Zr2FeGe2 (zirconium iron germanide) (space group C2/m) was studied in r2SCAN meta-GGA, where its (ρλ)_max (worst transport axis) equals 40.1 ×10⁻¹⁶ Ω m².

C8H10Br2 (space group C2/c) was studied in r2SCAN+rVV10 shifted to the HSE06 gap, where its n_b(589 nm) equals 1.73, its refractive index n_c at 589 nm equals 1.76 and its RI (589 nm, ⊥ bc plane) equals 1.95.

Hole carriers in SrSF (space group Cmce) was studied in HSE06 with spin–orbit coupling, where its S (900 K, doping 1e+18 cm⁻³) equals 644 uV/K, its S (900 K, doping 1e+19 cm⁻³) equals 446 uV/K, its S (900 K, doping 1e+20 cm⁻³) equals 248 uV/K and its S (900 K, doping 1e+21 cm⁻³) equals 67 uV/K.

Ca3YNi8 (space group R3m) was studied in r2SCAN meta-GGA, where its V/N equals 15.0 Å³/atom.

C3H9Al3NO14P3 (space group Cc) was studied in r2SCAN+rVV10, where its effective mass of electrons at an angle of 6° to [101] equals 8.5 m_0, its m_e* along b equals 19 m_0 and its effective mass of electrons at an angle of 17° to [10−1] equals 31 m_0.

Within r2SCAN meta-GGA, Ag2GaS3 (silver gallium sulfide) (space group Imm2) is found to have a density of states at the Fermi level of 0.48 per eV per atom.

Within r2SCAN meta-GGA, intermetallic Ti4CuAu3 (space group P4mm) is found to have an ω_p of 3.44 eV, a square root of the mean-square Fermi velocity of 3.80 ×10⁵ m/s, a product of electrical resistivity ρ and carrier mean free path λ of 17.1 ×10⁻¹⁶ Ω m², a min. plasma freq. of 2.72 eV, a maximum Drude plasma frequency of 3.75 eV and a product of resistivity and electron mean free path along the most favourable axis of 14.5 ×10⁻¹⁶ Ω m².

A (012)-oriented surface of MoCoB (molybdenum cobalt boride) (space group Pnma) (without spin polarization) was studied in r2SCAN meta-GGA, where its E_surf equals 3.58 J m-2.